DFT results

When Rb2Li2ThSe4 (C2/m) is calculated with r²SCAN+rVV10, the E(VB) − E(VB−1) is 0.01 eV.
We ran DFT-r2SCAN on Li4Ca3Si2N6 (C2/m) and found that its E(VB) − E(VB−1) is 0.21 eV.
We ran DFT-r2SCAN on ErPS4 (I4_1/acd) and found that its E(VB) − E(VB−1) is 0.00 eV.
We ran r²SCAN+rVV10 on C9H11Cl3N6Pt (P2_1/m) and found that its E(VB) − E(VB−1) is 0.00 eV.